Q: What does PET-OMat-S (machine-learned potential) give for Zr5TeS3 [Cm]?
A: The conventional cell volume is 387.3 Å³ and the number of formula units Z is 2.

Q: What does PW91 give for cubic perovskite NaMoO3?
A: The unit cell volume is 59.04 Å³, the number of formula units Z is 1 and the volume per atom is 11.81 Å³.

Q: What does DFT (PBEsol) give for Ti3TaC3 [Cmcm, No. 63]?
A: The unit cell volume is 318.4 Å³ and the number of formula units Z is 4.

Task: estimate the SCAN result for MgLaScO4 [I4mm, No. 107].
Answer: volume of the unit cell (14 atoms) 170.6 Å³

Q: What does r2SCAN+rVV10 give for BiInS3 [P2_1/m, No. 11]?
A: The cell volume V is 268.9 Å³ and the number of formula units Z is 2.

Task: estimate the PET-OMAD-S (machine-learned potential) result for CuPb2Sn2 [Ccc2, No. 37].
Answer: unit cell volume (20 atoms) 501.6 Å³

Task: estimate the MACE-MPA-0+D3(BJ) (machine-learned potential) result for ordered ZnSe0.5Te0.5 [P-4m2, No. 115].
Answer: cell volume (4 atoms) 102.6 Å³

Q: What does GFN1-xTB (tight binding) give for InBAl2P4 [Pm, No. 6]?
A: The unit-cell volume (Z = 1) is 160.6 Å³.